Computed values

[G0W0+BSE] zinc-blende aluminum nitride, +1.5% [111] uniaxial strain: refractive index at 589 nm with excitons = 2.204 [expt.: unstrained AlN (P63mc): refractive index = 2.15 (at 413.3 nm)]
[HSE06+BSE] stannane (SnH₄) (space group C2/c), under 8 GPa pressure: refractive index at 589 nm with excitons = 2.414
[HSE06+BSE] radium tin hydride (RaSnH₆) (space group R3̄): refractive index at 589 nm with excitons = 2.404
[HSE06+BSE] CaGeO₅Zr (space group C2/c), +1.6% biaxial strain in (001), no Poisson relaxation: refractive index at 589 nm with excitons = 2.005